Mg3AlN3 [P63/mmc]
functional: r2SCAN
unit cell volume: 191.5 Å³
number of atoms in the cell: 14
volume per atom: 13.68 Å³

hexagonal Y2O3 [P-3m1]
functional: PBEsol
unit-cell volume (5 atoms): 66.25 Å³

Ge4Te3S [R3m]
functional: PBE
cell volume (hexagonal axes): 640.3 Å³
number of formula units Z: 3
volume per atom: 26.68 Å³

SiOS [C222_1]
functional: vdW-DF-cx
cell volume V (12 atoms): 207.0 Å³
volume per atom: 17.25 Å³

tetragonal BaO2 [I4/mmm]
functional: r2SCAN
cell volume (6 atoms): 101.3 Å³

Ag2SiF6 [C2/m]
functional: r2SCAN
unit-cell volume (Z = 2): 233.3 Å³

Al2N [R-3m]
functional: r2SCAN+D3(BJ)
unit cell volume (hexagonal axes): 193.1 Å³
number of atoms in the cell: 18

MoMnIr2 [P4/mmm]
functional: r2SCAN
remark: doubtful
unit-cell volume: 56.71 Å³
number of formula units Z: 1